{"formula": "chalcopyrite CuAlSe2", "sg": "I-42d", "xc": "hybrid DFT (HSE06)", "volume of the conventional unit cell (16 atoms) [Å³]": 350.9, "volume per atom [Å³]": 21.93}
{"formula": "SrPdO3", "sg": "C2221", "xc": "DFT (r2SCAN)", "volume of the conventional unit cell (Z = 8) [Å³]": 519.2}